DFT results

Task: estimate the r2SCAN meta-GGA result for La2Pd4Sn3 in Cmce.
Answer: electric field gradient (EFG) Vzz at lanthanum nuclei -7.13 ×10²¹ V/m², quadrupole asymmetry parameter for lanthanum 0.89, magnitude of the La quadrupole coupling constant 35.5 MHz and highest NQR transition frequency for La 6.97 MHz